hexagonal GdIr$_2$ [#194] by PBE → unit cell volume (12 atoms) 219.6 Å³
monoclinic C$_{13}$H$_{13}$CuN$_3$O$_3$ [#4] by r²SCAN+rVV10 → volume of the conventional unit cell 648.1 Å³, number of atoms in the cell 66
monoclinic Ge$_4$SSe$_3$ [#6] by LDA → unit-cell volume 168.2 Å³, number of formula units Z 1
Ti4SnBiN2 [P-6m2] by PBEsol → unit-cell volume 117.1 Å³, number of atoms in the cell 8
Pb11Bi [Pmm2] by SCAN → volume of the conventional unit cell 365.5 Å³, number of atoms in the cell 12
rhombohedral Ta$_4$Cr [#166] by r2SCAN → volume of the unit cell (hexagonal axes, Z = 3) 251.1 Å³, volume per atom 16.74 Å³
Be2CdSe3 [Fdd2] by PBEsol → conventional cell volume 1929 Å³, number of atoms in the cell 96
zincblende aluminum arsenide by GFN1-xTB (tight binding) → conventional cell volume (8 atoms) 173.7 Å³
Li4Fe4As3Bi [P4mm] by PBEsol → unit-cell volume (Z = 1) 181.5 Å³
cubic Fr$_2$TiCl$_6$ [#225] by optB86b-vdW → unit-cell volume (Z = 4) 1089 Å³
tetragonal Na$_4$RhH$_4$ [#87] by r2SCAN → cell volume 242.8 Å³, number of atoms in the cell 18, volume per atom 13.49 Å³
cubic Hf$_3$ON$_3$ [#221] by r2SCAN → unit-cell volume 86.10 Å³, number of atoms in the cell 7